Calculated properties

* trigonal SnSe₂(0001) deposited on tetragonal ZrSiO₄(100): r²SCAN+rVV10 with HSE06 band edges Ev(film) - Ev(substrate) 2.52 eV, Ec(film) - Ec(substrate) -2.70 eV
* VBaN₂ (space group Cmce), (021) facet, top layer Ba, then N, from the bulk band edges: HSE06 hybrid DFT CBM depth below vacuum 1.52 eV
* Pd5Pt2Ag2 (space group P-1): r2SCAN meta-GGA elastic stiffness C24 0.3 GPa, elastic stiffness C25 -19.8 GPa, elastic stiffness C26 0.7 GPa, elastic stiffness C34 -0.9 GPa, elastic stiffness C35 -2.5 GPa, elastic stiffness C36 1.8 GPa
* Rb6Cu4Pd5S12 (space group C2/m): r²SCAN+rVV10 spin-spiral energy gain over the lowest collinear state 0.0 meV per magnetic atom, turn angle per unit length of the magnetic spiral 0 ° per nm, departure from collinearity between the closest mutually rotated neighbouring moments in the spiral 0.00 degrees, share of the cost of twisting the spins removed by exchange frustration 15 %
* Y₆Al₂CH (space group Fm-3m), (111) facet: r2SCAN meta-GGA electron work function 3.55 eV
* LaNiCu2 (space group R3m): PET-OMat-S (machine-learned potential) formation energy per atom -0.22 eV per atom
* wurtzite-stannite copper cadmium germanium sulfide, geometry optimized with r2SCAN: CAM-B3LYP computed Eg 4.36 eV; vs measured: band gap = 2.0 eV (wurtz-stannite, 300 K, average or recommended value)
* IrCa₃O₆ (space group R-3), Ir 4f7/2 core-level photoemission: HSE06 hybrid DFT VBM-referenced binding energy (BE) 62.24 eV
* MgHfZn4 (space group P6/mmm), (0001) surface, ending in 2 Zn over Hf: r2SCAN meta-GGA electron work function 4.57 eV
* AlAg₂Pd₂ (space group I4/mmm): WC mean density of states in a window of roughly ±0.2 eV centred on EF 0.293 states/eV per atom
* Ni₄TmAs₂ (space group P4₂/mnm): r2SCAN meta-GGA unscreened intraband plasma energy 2.98 eV, lowest principal unscreened plasma frequency 2.57 eV, lowest plasmon energy 19.01 eV, localized surface plasmon resonance quality factor −ε1/ε2 at 633 nm 0.15, solar absorptivity of the opaque material 43 %, daylight transmittance of a 10 nm film 34 %
* Rh₂RuLa₈ (space group C2/m): r2SCAN meta-GGA width of the energy range where the principal components of Re ε differ in sign 0.00 eV, mean imaginary part of the interband dielectric function from 800 to 2500 nm 43
* CoSi₃P₃ (space group P2₁), free holes: r²SCAN+SOC (remark: The undoped crystal's own electrons and holes change the coefficient by 10 μV/K or more up to 10¹⁸ per cm³ at 900 K, and the second set's often at heavier doping and lower temperature too. Those values hang on the gap, and on giving electrons and holes the same relaxation time. r2SCAN usually makes a gap too narrow) thermopower at 900 K for a doping level of 1e+18 cm⁻³ 745 μV/K, thermopower at 900 K for a doping level of 1e+19 cm⁻³ 577 μV/K, thermopower at 900 K for a doping level of 1e+20 cm⁻³ 379 μV/K, thermopower at 900 K for a doping level of 1e+21 cm⁻³ 183 μV/K
* AuCoLa₂ (space group Amm2): r2SCAN meta-GGA bulk modulus K 61 GPa
* tetragonal Ba₃In₂O₆(001) deposited on tetragonal Ba₂ZnN₂(001): r²SCAN+rVV10 with HSE06 band edges Ev(film) - Ev(substrate) -1.62 eV, Ec(film) - Ec(substrate) -0.690 eV
* GeSeCl₂ (space group Pnna): r²SCAN+rVV10 energy separation ΔE to the next valence band 0.00 eV